Simulation summary

Calculations on Ba3Ge2Si2Te [P21/m] with r²SCAN+rVV10 yield a calculated least direct gap of 1.52 eV.
Calculations on Ca3Al2Ge3O12 garnet with r²SCAN yield a bulk modulus of 155 GPa.
Calculations on Sc2S3-type lutetium sesquiselenide with r²SCAN+rVV10 (remark: without LO-TO splitting) yield a top optical phonon of 212 cm⁻¹.
With r²SCAN, we obtain for Pd5AuBi [P4/mmm] an interband ε2 (0.5 eV) of 80, an interband ε2 (0.75 eV) of 34, an interband ε2 (1 eV) of 33, an interband ε2 (1.25 eV) of 25, an interband ε2 (1.5 eV) of 26 and an interband ε2 (2 eV) of 16.
Calculations on güggenite (Cu2MgO3) with r²SCAN yield a bulk over shear modulus of 1.69, a longitudinal sound speed of 6.01 km/s, a transverse sound speed of 3.46 km/s, a mean sound speed of 3.84 km/s, a Debye temperature of 531 K and a minimum lattice thermal conductivity of 1.6 W/(m K).
Calculations on Yb2NCl3 [P-1] with r²SCAN yield an energy above hull of 115 meV/atom, a cohesive energy of 4.27 eV/atom, a density of 5.66 g/cm³ and a formation energy with spin-orbit coupling of -2.152 eV/atom.
With GAM, we obtain for CaAuSi [P4/nmm] (at the lattice parameters of CaRhSi) a density of states within about 0.2 eV of the Fermi level of 0.499 states/eV per atom.
With r²SCAN, we obtain for a neutral lithium interstitial defect (Li(i)) in Tl2SnO3 [Pnma] (supercell size: 48 atoms) a calculated widest gap near the Fermi level of 1.490 eV and a calculated gap between filled and empty levels of 0.000 eV.
Calculations on Cu4In3Sb [Cmmm] with GGA-PBEsol (remark: doubtful) yield a density of states within about 0.2 eV of the Fermi level of 0.365 states/eV per atom.
With r²SCAN, we obtain for NdAuPb [P63/mmc] a plasma frequency of 2.62 eV, a rms Fermi velocity of 4.29 ×10⁵ m/s, a resistivity times mean free path of 35.8 ×10⁻¹⁶ Ω m², a lowest plasma frequency of 1.74 eV, a highest plasma frequency of 2.96 eV and a resistivity times mean free path along best axis of 30.3 ×10⁻¹⁶ Ω m².
With r²SCAN, we obtain for Sn3SiGe4 [Amm2] (+0.5% biaxial strain in the (100) plane) a lowest optical phonon at the zone centre (negative if imaginary) of 46.21 cm⁻¹.
With r²SCAN, we obtain for GaHfN2 [P3m1] a volume of 12.0 Å³ per atom.
With r²SCAN, we obtain for antimony(III) fluoride (SbF3) [P212121] an energy above hull of 5 meV/atom, a cohesive energy of 3.77 eV/atom, a density of 4.57 g/cm³ and a formation energy with spin-orbit coupling of -2.465 eV/atom. In the lab, SbF3 (Ama2) shows a cohesive energy of 3.66 eV per atom (heats of formation) and a density of 4.38 g/cm³. In the lab, SbF3 (orthorhombic, Ama2) shows a formation enthalpy of -915.5 kJ/mol (298 K).
With r²SCAN+rVV10, we obtain for C4H6Cl4N2Te [P-1] a field gradient Vzz (Te) of 18.9 ×10²¹ V/m² and a field gradient's asymmetry (Te) of 0.60.
With HSE, we obtain for the nitrogen-magnesium pair (NO–MgAl) in alpha-aluminium oxide a binding energy (positive if they attract) (between neutral defects) of 1.26 eV.
Calculations on C15H14O3 [Pc] with r²SCAN+rVV10 yield an electrons per atom (filled shells, C 2p) of 2.8, a band centre from the valence band top (filled shells, C 2p) of -5.43 eV, an electrons per atom (filled shells, H 1s) of 0.7, a band centre from the valence band top (filled shells, H 1s) of -5.89 eV, an electrons per atom (filled shells, O 2p) of 4.3 and a band centre from the valence band top (filled shells, O 2p) of -4.20 eV.
Calculations on Fr4Pd2SbAs [Amm2] with PET-MAD-S 1.6 (machine-learned potential) yield an energy of mixing from Fr2PdAs and Fr2PdSb in the Amm2 structure of -7.715 meV/atom.
Calculations on Ca3Mg2Fe(CO3)6 [P-1] with r²SCAN+U yield a gap slope with pressure of -16.3 meV/GPa, a calculated gap slope with log volume of 1.54 eV, a log moment slope with log volume of 0.01 and a hydrostatic bulk modulus of 94.7 GPa.
Calculations on the (001) CaScSb surface [I4/mmm] (16.0 Å thick layer) with GGA-PBEsol yield a surface energy of 0.48 J/m².
With HSE, we obtain for the (010) HgGa2Se2 surface [C2/m] (5.6 Å thick layer) a calculated smallest direct gap of 1.300 eV.
Calculations on Na3Th2PaTe6 [C2/m] with r²SCAN+rVV10 yield a net moment of 0.00 μB per atom.
Calculations on CaIrIn2 [Cmcm] with r²SCAN (remark: metallic, and in good metals electrons carry most of the heat) yield a bulk over shear modulus of 2.74, a longitudinal sound speed of 3.64 km/s, a transverse sound speed of 1.81 km/s, a mean sound speed of 2.03 km/s, a Debye temperature of 214 K and a minimum lattice thermal conductivity of 0.51 W/(m K).
Calculations on DyCrTeO6 [P-31c] with r²SCAN+U yield a sizes of spin moments without 4f moments (with spin-orbit coupling, Cr) of 2.43 μB.
With HSE, we obtain for the neutral oxygen vacancy (VO) (site 2 of 3) in Cs3ReO5 [Cmcm] (supercell size: 36 atoms) a calculated widest gap near the Fermi level of 2.255 eV and a calculated gap between filled and empty levels of 1.953 eV.